First-principles data

compound  space group  method  conventional cell volume [Å³]  number of formula units Z
MgMn6Sn6  P6/mmm  GGA-PBE  230.6  1